First-principles data

Mg2B25(110) (P-4n2, #118), terminated by 2 B, with 2 B and 2 B beneath by r2SCAN → WF 4.7 eV
Ni2Rh2Zn3 (C2/m, #12) by r2SCAN → CIELAB lightness 82, CIE a* 0.00, b* 6, C*_ab 6
Y2ScInS6 (R3, #146), Y vacancy, 3a site at (0, 0, 0.5) by HSE06 (remark: further charges may be stable) → charge-state transition level (+1/+3) referenced to the VBM 0.69 eV, charge-state transition level (+1/+3) under the CBM 1.95 eV, charge-state transition level (−3/+1) referenced to the VBM 1.36 eV, charge-state transition level (−3/+1) under the CBM 1.29 eV
MnNi2 (I41/amd, #141) by MACE-MPA-0 (machine-learned potential) → wavenumber of the lowest-lying optical phonon at the Brillouin zone centre (negative if imaginary) 97.25 cm⁻¹
Cd7S2Se2Te3 (R3m) by r2SCAN → theoretical density 5.417 g/cm3, mean distance to the closest neighbouring atom 2.658 angstrom, a 4.416 angstrom, lattice constant c 75.79 angstrom, average Cd-site bond length (4 nearest neighbors) 2.709 angstrom
RbNaAl2Si2 (P4mm, #99) by r2SCAN → CIELAB lightness 69, CIE a* 3, b* -6, C*_ab 7
Mg2ScSbO6 (R3, #146) by r2SCAN → α_e 1.79, electron polaron binding energy E_p 151 meV, polaron mass for electrons 0.74 m₀, mean polar LO phonon energy 82 meV
Ag2Au9Al4 (P-3m1, #164) by r2SCAN → bulk resistivity times mean free path along the axis where the product is largest 17.6 ×10⁻¹⁶ Ω m²
Fm-3m SrO(100) on Pm-3m BaSnO3(100) by r2SCAN+rVV10 → interfacial work of separation 1.38 J m-2, minimum atom–atom distance between film and substrate 2.22 angstrom, interfacial dipole shift -2.75 eV
Mg4Pd2In (P63/mmc, #194) by r2SCAN → n(Pd 4d) per atom summed over filled states 9.7, barycentre of the filled part of the Pd 4d band referenced to the Fermi energy -2.93 eV, n(In 5s) per atom summed over filled states 1.6, barycentre of the filled part of the In 5s band referenced to the Fermi energy -5.70 eV, n(In 5p) per atom summed over filled states 3.5, barycentre of the filled part of the In 5p band referenced to the Fermi energy -2.48 eV
MgAu2ZnAl (P3m1) by LAK → average volume per atom 19 A^3/atom
W2Al3Ge (P1) by r2SCAN → elastic stiffness constant C11 351 GPa, elastic stiffness constant C12 81.5 GPa, elastic stiffness constant C13 84.9 GPa, elastic stiffness constant C22 357 GPa, elastic stiffness constant C23 83.9 GPa, elastic stiffness constant C33 420 GPa
BiOCl/SiH van der Waals heterostructure by r2SCAN+rVV10 with HSE06 band edges → conduction band offset E_c(BiOCl) − E_c(SiH) -2.03 eV
hP12-WB2 by r2SCAN+SOC (remark: The undoped crystal's own electrons and holes change the coefficient by 10 μV/K or more up to 10²¹ per cm³ at 300 K, up to 10²¹ at 600 K and up to 10²¹ at 900 K, and the second set's often at heavier doping and lower temperature too. Those values, of which some even have their sign reversed, hang on the overlap, and on giving electrons and holes the same relaxation time. r2SCAN can close a real gap) → ratio of electrical conductivity to relaxation time at 300 K without doping 630 ×10¹⁸ per Ω m s, ratio of electrical conductivity to relaxation time at 600 K without doping 640 ×10¹⁸ per Ω m s, ratio of electrical conductivity to relaxation time at 900 K without doping 640 ×10¹⁸ per Ω m s
CaMgMnO4F (C2/c) by HSE06 → size of the largest magnetic moment inside any manganese atomic sphere 1.58 μ_B
Sr3Ca3As4P2 (P-62m, #189) by r2SCAN+SOC (remark: The undoped crystal's own electrons and holes change the coefficient by 10 μV/K or more up to 10¹⁹ per cm³ at 600 K and up to 10²⁰ at 900 K, and the second set's often at heavier doping and lower temperature too. Those values, of which some even have their sign reversed, hang on the gap, and on giving electrons and holes the same relaxation time. r2SCAN usually makes a gap too narrow. HSE06 gives these bands a gap of 0.65 eV) → σ_a/τ (undoped, 300 K) 0.00077 ×10¹⁸ per Ω m s, σ_a/τ (undoped, 600 K) 0.061 ×10¹⁸ per Ω m s, σ_a/τ (undoped, 900 K) 0.35 ×10¹⁸ per Ω m s, intrinsic σ/τ along c at 300 K 0.0051 ×10¹⁸ per Ω m s, intrinsic σ/τ along c at 600 K 0.44 ×10¹⁸ per Ω m s, intrinsic σ/τ along c at 900 K 2.7 ×10¹⁸ per Ω m s